Computed values

r2SCAN+U shifted to the HSE06 gap run on TlMo(AsO4)2 [P-1] finished: refractive index at 589 nm (at 38° from a) = 2.03, refractive index at 589 nm (at 40° from b) = 2.13, refractive index at 589 nm (at 52° from b) = 2.25
r²SCAN run on K2PaTe3O12 [R-3m] finished: unscreened plasma energy of free electrons = 2.01 eV, least unscreened plasma energy over polarisations = 0.32 eV, lowest plasmon = 1.27 eV, interband onset = 3.30 eV, width of clear window above plasmon = 2.03 eV, sunlight absorbed by an opaque piece = 79 %
Boltzmann equation in the hybrid HSE06 run on BaLu2O4 [Cmcm] finished: share of the lattice thermal conductivity that is tunnelling between modes at 300 K by the Boltzmann equation in HSE06 = 5.03 %, ratio of the best direction's lattice thermal conductivity to the worst's at 300 K by the Boltzmann equation in HSE06 = 1.64, lattice thermal conductivity in its worst direction at 300 K by the Boltzmann equation in HSE06 = 5.63 W/(m K), mean width of the phonons, as a share of their frequency, at 300 K by the Boltzmann equation in HSE06 = 2.47 %, mean lattice thermal conductivity at 300 K by the Boltzmann equation in HSE06 = 6.95 W/(m K), mean lattice thermal conductivity in HSE06 at 300 K in grains of 20 nm = 3.25 W/(m K)
r²SCAN run on NaCaBN2 [I-4m2] finished: volume = 17.6 Å³/atom
SCAN+rVV10 run on Ti2Sn3S7Se3 [P3m1] (remark: doubtful: it includes the strain energy of another functional's geometry) finished: formation energy = -0.82 eV/atom
r²SCAN run on Pb3Sn2Se2Te3 [Imm2] finished: volume = 31.8 Å³/atom
PBEsol run on La2Cu3Si [Pmm2] finished: formation energy = -0.35 eV/atom
HSE06 run on TaCoRu2 [P4/mmm] finished: calculated band gap = 0.00 eV